Calculated properties

Formula	Space group	Functional	Result
Ga3AlP2As2	Fmm2	LDA	cell volume V 671.3 Å³; number of formula units Z 4
Ta$_5$Ge	No. 12	r²SCAN	unit cell volume (Z = 2) 210.8 Å³; volume per atom 17.57 Å³